With r2SCAN, we obtain for BiIn3Mg12 (P4/mmm, #123) an In 5s electron count per atom (filled states) of 1.7, a mean energy of the filled indium 5s states measured from the Fermi level of -5.62 eV, an In 5p electron count per atom (filled states) of 3.6, a mean energy of the filled indium 5p states measured from the Fermi level of -2.49 eV, a Bi 6s electron count per atom (filled states) of 1.9 and a mean energy of the filled bismuth 6s states measured from the Fermi level of -11.50 eV.
Calculations on Rh4ZrMg2Ge (P4/mmm, #123) with r2SCAN yield a Ge 4p electron count per atom (filled states) of 3.0 and a mean energy of the filled germanium 4p states measured from the Fermi level of -4.51 eV.
Calculations on CsCeIn2Br6 (R3) with r2SCAN+U yield a Cs 5p electron count per atom (filled states) of 6.0, a band center ε_5p − E_VBM of occupied Cs states of -7.89 eV, a Ce 5d electron count per atom (filled states) of 1.6, a Ce 4f electron count per atom (filled states) of 1.2, a band center ε_4f − E_VBM of occupied Ce states of -0.17 eV and an In 5s electron count per atom (filled states) of 1.9.
Calculations on BiRhHf (F-43m, #216) with r2SCAN yield a Bi 6p electron count per atom (filled states) of 3.5 and a band center ε_6p − E_VBM of occupied Bi states of -3.51 eV.
Calculations on YPS4 (C2/m) with r2SCAN+rVV10 yield an Y 4d electron count per atom (filled states) of 1.7, a P 3p electron count per atom (filled states) of 2.8, a S 3p electron count per atom (filled states) of 4.6 and a band center ε_3p − E_VBM of occupied S states of -2.28 eV.
Calculations on Ti4Nb2Ga3C3 (C2/c) with r2SCAN yield a Ga 4p electron count per atom (filled states) of 2.2, a mean energy of the filled gallium 4p states measured from the Fermi level of -2.67 eV, a C 2p electron count per atom (filled states) of 3.3 and a mean energy of the filled carbon 2p states measured from the Fermi level of -3.92 eV.
Calculations on Pt2GeO6 (C2/m, #12) with r2SCAN+rVV10 yield a Pt 5d electron count per atom (filled states) of 7.6, a band center ε_5d − E_VBM of occupied Pt states of -3.67 eV, a Ge 4s electron count per atom (filled states) of 0.7, a band center ε_4s − E_VBM of occupied Ge states of -7.88 eV, a Ge 4p electron count per atom (filled states) of 0.9 and a band center ε_4p − E_VBM of occupied Ge states of -5.37 eV.
With r2SCAN+rVV10, we obtain for CdBF4Br (C2/m, #12) a Cd 4d electron count per atom (filled states) of 10, a band center ε_4d − E_VBM of occupied Cd states of -6.73 eV, a B 2p electron count per atom (filled states) of 0.8, a band center ε_2p − E_VBM of occupied B states of -6.62 eV, a Br 4p electron count per atom (filled states) of 5.5 and a band center ε_4p − E_VBM of occupied Br states of -0.74 eV.
Calculations on V2Si2O7 (P-1, #2) with r2SCAN+U yield a V 3d electron count per atom (filled states) of 3.1, a band center ε_3d − E_VBM of occupied V states of -2.18 eV, a Si 3p electron count per atom (filled states) of 0.9, a band center ε_3p − E_VBM of occupied Si states of -6.21 eV, an O 2p electron count per atom (filled states) of 5.1 and a band center ε_2p − E_VBM of occupied O states of -4.50 eV.
With r2SCAN+rVV10, we obtain for ordered ZnTe0.5Se0.5 (I-42d, #122) a Se 4p electron count per atom (filled states) of 5.2 and a band center ε_4p − E_VBM of occupied Se states of -2.89 eV.
With r2SCAN+rVV10, we obtain for MgEuBaTe3 (Cmcm, #63) a Ba 5p electron count per atom (filled states) of 6.0, a mean energy of the filled barium 5p states measured from the Fermi level of -14.72 eV, a Eu 5d electron count per atom (filled states) of 1.5, a Eu 4f electron count per atom (filled states) of 7.0, a mean energy of the filled europium 4f states measured from the Fermi level of -0.15 eV and a Te 5s electron count per atom (filled states) of 1.8.
With r2SCAN, we obtain for Zn2AgCa2 (C2/c, #15) an Ag 4d electron count per atom (filled states) of 9.9, a mean energy of the filled silver 4d states measured from the Fermi level of -4.98 eV, a Zn 3d electron count per atom (filled states) of 10 and a mean energy of the filled zinc 3d states measured from the Fermi level of -7.44 eV.
With r2SCAN, we obtain for NbZr2Ca3N6 (C2/m, #12) a Zr 4d electron count per atom (filled states) of 2.2, a mean energy of the filled zirconium 4d states measured from the Fermi level of -4.36 eV, a Nb 4d electron count per atom (filled states) of 3.0, a mean energy of the filled niobium 4d states measured from the Fermi level of -4.72 eV, a N 2p electron count per atom (filled states) of 4.4 and a mean energy of the filled nitrogen 2p states measured from the Fermi level of -3.92 eV.
With r2SCAN, we obtain for La2In3Sn (Pmm2) a La 5d electron count per atom (filled states) of 2.1, a mean energy of the filled lanthanum 5d states measured from the Fermi level of -1.69 eV, a La 4f electron count per atom (filled states) of 0.1, a mean energy of the filled lanthanum 4f states measured from the Fermi level of -1.41 eV, an In 5s electron count per atom (filled states) of 1.0 and a mean energy of the filled indium 5s states measured from the Fermi level of -6.34 eV.
Calculations on NiIrSn2 (P-3m1) with r2SCAN yield a Ni 3d electron count per atom (filled states) of 8.9, a mean energy of the filled nickel 3d states measured from the Fermi level of -1.91 eV, an Ir 5d electron count per atom (filled states) of 8.2, a mean energy of the filled iridium 5d states measured from the Fermi level of -2.67 eV, a Sn 5s electron count per atom (filled states) of 1.5 and a mean energy of the filled tin 5s states measured from the Fermi level of -7.63 eV.
Calculations on TiCr3Ge2C2 (P3m1) with r2SCAN yield a Ti 3d electron count per atom (filled states) of 2.9, a mean energy of the filled titanium 3d states measured from the Fermi level of -2.84 eV, a Cr 3d electron count per atom (filled states) of 5.0, a mean energy of the filled chromium 3d states measured from the Fermi level of -2.73 eV, a Ge 4s electron count per atom (filled states) of 1.5 and a mean energy of the filled germanium 4s states measured from the Fermi level of -8.89 eV.
With r2SCAN+rVV10, we obtain for LuCmTe3 (Cmcm, #63) a Lu 5d electron count per atom (filled states) of 2.0, a Lu 4f electron count per atom (filled states) of 14, a band center ε_4f − E_VBM of occupied Lu states of -5.51 eV, a number of electrons in occupied 6d states per curium atom of 2.0, a number of electrons in occupied 5f states per curium atom of 7.1 and a center of gravity of occupied Cm 5f states relative to the valence band edge Ev of -4.02 eV.
With r2SCAN, we obtain for α-EuB3O6 an O 2p electron count per atom (filled states) of 4.9 and a band center ε_2p − E_VBM of occupied O states of -3.50 eV.
With r2SCAN, we obtain for TaCaO2N (P21/c, #14) a Ta 5d electron count per atom (filled states) of 2.5, a band center ε_5d − E_VBM of occupied Ta states of -4.42 eV, an O 2p electron count per atom (filled states) of 5.0, a band center ε_2p − E_VBM of occupied O states of -4.22 eV, a N 2p electron count per atom (filled states) of 4.4 and a band center ε_2p − E_VBM of occupied N states of -1.78 eV.
Calculations on Ru2Ga13 (P-1) with r2SCAN yield a Ru 4d electron count per atom (filled states) of 7.5, a mean energy of the filled ruthenium 4d states measured from the Fermi level of -2.73 eV, a Ga 4s electron count per atom (filled states) of 1.0, a mean energy of the filled gallium 4s states measured from the Fermi level of -6.47 eV, a Ga 4p electron count per atom (filled states) of 1.9 and a mean energy of the filled gallium 4p states measured from the Fermi level of -4.35 eV.
Calculations on Zn2RhNiBa4 (P-6m2, #187) with r2SCAN+rVV10 yield a Ba 5p electron count per atom (filled states) of 6.0, a mean energy of the filled barium 5p states measured from the Fermi level of -14.13 eV, a Ni 3d electron count per atom (filled states) of 9.2, a mean energy of the filled nickel 3d states measured from the Fermi level of -1.36 eV, a Rh 4d electron count per atom (filled states) of 9.0 and a mean energy of the filled rhodium 4d states measured from the Fermi level of -1.92 eV.
Calculations on RbAgScBr5 (C2/c) with r2SCAN+rVV10 yield a Rb 4p electron count per atom (filled states) of 6.0, a band center ε_4p − E_VBM of occupied Rb states of -9.68 eV, an Ag 4d electron count per atom (filled states) of 9.9, a band center ε_4d − E_VBM of occupied Ag states of -2.06 eV, a Sc 3d electron count per atom (filled states) of 1.5 and a Br 4p electron count per atom (filled states) of 5.5.
With r2SCAN, we obtain for Ga3PtNi4 (Pmma, #51) a Ni 3d electron count per atom (filled states) of 8.9, a mean energy of the filled nickel 3d states measured from the Fermi level of -1.95 eV, a Pt 5d electron count per atom (filled states) of 9.0, a mean energy of the filled platinum 5d states measured from the Fermi level of -3.70 eV, a Ga 4s electron count per atom (filled states) of 1.1 and a mean energy of the filled gallium 4s states measured from the Fermi level of -7.69 eV.
Calculations on orthorhombic MgSiN2 (Pna21) with r2SCAN yield a Si 3p electron count per atom (filled states) of 1.1, a band center ε_3p − E_VBM of occupied Si states of -4.38 eV, a N 2p electron count per atom (filled states) of 4.7 and a band center ε_2p − E_VBM of occupied N states of -2.58 eV.
With r2SCAN, we obtain for Mo2MgSi2 (P4/mbm, #127) a Mo 4d electron count per atom (filled states) of 5.8, a mean energy of the filled molybdenum 4d states measured from the Fermi level of -2.83 eV, a Si 3p electron count per atom (filled states) of 2.9 and a mean energy of the filled silicon 3p states measured from the Fermi level of -4.56 eV.
Calculations on Mn5(PO4)2(P2O7)2 (P21/c) with r2SCAN+U yield a Mn 3d electron count per atom (filled states) of 4.9, a mean energy of the filled manganese 3d states measured from the Fermi level of -4.12 eV, a P 3p electron count per atom (filled states) of 1.1, a mean energy of the filled phosphorus 3p states measured from the Fermi level of -6.78 eV, an O 2p electron count per atom (filled states) of 5.0 and a mean energy of the filled oxygen 2p states measured from the Fermi level of -4.59 eV.
With r2SCAN+rVV10, we obtain for HgAgRb2Br5 (Cmc21, #36) a Br 4p electron count per atom (filled states) of 5.6 and a band center ε_4p − E_VBM of occupied Br states of -1.82 eV.
With r2SCAN, we obtain for BiGeF7 (P21, #4) a Bi 6s electron count per atom (filled states) of 1.9, a band center ε_6s − E_VBM of occupied Bi states of -6.68 eV, a Bi 6p electron count per atom (filled states) of 0.9, a band center ε_6p − E_VBM of occupied Bi states of -4.03 eV, a Ge 4s electron count per atom (filled states) of 0.5 and a band center ε_4s − E_VBM of occupied Ge states of -7.47 eV.
With r2SCAN, we obtain for La2SrC (P-3m1, #164) a La 5d electron count per atom (filled states) of 2.1, a La 4f electron count per atom (filled states) of 0.1, a mean energy of the filled lanthanum 4f states measured from the Fermi level of -1.60 eV, a C 2p electron count per atom (filled states) of 3.1 and a mean energy of the filled carbon 2p states measured from the Fermi level of -1.83 eV.
With r2SCAN, we obtain for GaIrHf2 (P21/m, #11) a Ga 4p electron count per atom (filled states) of 2.6 and a mean energy of the filled gallium 4p states measured from the Fermi level of -2.90 eV.
Calculations on Y3Co2In (P4/mmm) with r2SCAN yield an Y 4d electron count per atom (filled states) of 2.2, a mean energy of the filled yttrium 4d states measured from the Fermi level of -1.75 eV, a Co 3d electron count per atom (filled states) of 7.8, a mean energy of the filled cobalt 3d states measured from the Fermi level of -1.83 eV, an In 5s electron count per atom (filled states) of 1.2 and a mean energy of the filled indium 5s states measured from the Fermi level of -5.74 eV.
With r2SCAN, we obtain for Co6Fe5Ge (Immm, #71) a Ge 4p electron count per atom (filled states) of 3.5 and a mean energy of the filled germanium 4p states measured from the Fermi level of -4.87 eV.